Calculated properties

* rhombohedral In4Al3Sb6As in R3m: DFT (LDA) computed band gap 0.0 eV
* HfWO4 in I41md: HSE12s (remark: doubtful) computed band gap 1.0 eV
* Y3NiB7 in Cmcm: DFT (r2SCAN) computed band gap 0.0 eV
* orthorhombic barium neodymium cadmium selenide Ba4Nd2Cd3Se10 in Cmc21: hybrid DFT (HSE06) (remark: 4f levels left out) computed band gap 2.2 eV